Computed values

melt-quenched amorphous Ca<sub>70</sub>Mg<sub>30</sub> (at.%) was studied in r2SCAN (remark: a learned potential made the glass; this method failed its lab check), where its κ<sub>tot</sub>(300 K) equals 12.4 W/mK, its charge-carrier thermal conductivity at 300 K equals 11.9 W/mK and its phononic thermal conductivity k<sub>ph</sub> at 300 K equals 0.43 W/mK. melt-quenched amorphous Cu<sub>43</sub>Ni<sub>16</sub>Zr<sub>11</sub>B<sub>30</sub> (at.%) was studied in r2SCAN (remark: a learned potential made the glass; this method failed its lab check), where its κ<sub>tot</sub>(300 K) equals 5.03 W/mK, its charge-carrier thermal conductivity at 300 K equals 4.34 W/mK and its phononic thermal conductivity k<sub>ph</sub> at 300 K equals 0.68 W/mK.